Simulation summary

Calculations on Sn-119 Mossbauer data on Ca₂Pt₃AuSn₄ (P4̄m2, No. 115) with r2SCAN meta-GGA yield a mean isomer shift δ with respect to CaSnO₃ or SnO₂ of 1.67 mm/s. Calculations on Sn-119 Mossbauer data on BaSn₃Ge (Cm, No. 8) with r2SCAN meta-GGA yield a mean isomer shift δ with respect to CaSnO₃ or SnO₂ of 2.51 mm/s.